Computed values

| compound | space group | method | unit cell volume (hexagonal axes, 30 atoms) [Å³] |
|---|---|---|---|
| In2Ga3P4Sb | R3m | PET-MAD-S 1.6 (machine-learned potential) | 722.8 |